First-principles data

crystal & space group & system & functional & result \\
\hline
GaTeCl & Pnnm, orthorhombic & vacancy on the chlorine sublattice, at the chemical potential limit most favorable to the defect & r²SCAN+rVV10 with HSE06 band edges & charge-state +1 formation energy (EF at the VB maximum) -0.19 eV; charge-state 0 formation energy (EF at the VB maximum) 1.21 eV; charge-state -1 formation energy (EF at the VB maximum) 2.82 eV \\
Zn2Ir4FeGe & P4/mmm, tetragonal & - & r²SCAN & iron site moment 3.46 μB; iridium site moment 0.28 μB \\
Cu3Sc2Y3 & Immm, orthorhombic & - & r²SCAN & partial DOS of Y 4d states at EF per eV and Y atom 0.89; partial DOS of Sc 3d states at EF per eV and Sc atom 1.19; partial DOS of Cu 3d states at EF per eV and Cu atom 0.10 \\
Sn3La10Ge3 & P-62m, hexagonal & - & r²SCAN & partial DOS of La 5d states at EF per eV and La atom 0.87; partial DOS of La 4f states at EF per eV and La atom 0.066; partial DOS of Sn 5s states at EF per eV and Sn atom 0.012; partial DOS of Sn 5p states at EF per eV and Sn atom 0.14; partial DOS of Ge 4s states at EF per eV and Ge atom 0.011; partial DOS of Ge 4p states at EF per eV and Ge atom 0.11 \\
FeBr3 & R-3, rhombohedral & - & r²SCAN+U+rVV10 shifted to the HSE06 gap & refractive index at 589 nm (E ⊥ c) 2.84; n (E ∥ c, λ = 589 nm) 2.53 \\
MoZrSi & I4/mmm, tetragonal & - & r²SCAN & volume-normalized absorption cross section of a small nanosphere in water (400–700 nm) 13 μm²/μm³; volume-normalized absorption cross section of a small nanosphere in water (700–1350 nm) 4.1 μm²/μm³ \\
Au2AgPtPd4 & P4/mmm, tetragonal & - & r²SCAN & magnetic moment per atom 0.0 Bohr magnetons per atom \\
ScNi & Pm-3m & - & GGA-PBEsol & magnetic moment per atom 0.0 Bohr magnetons per atom \\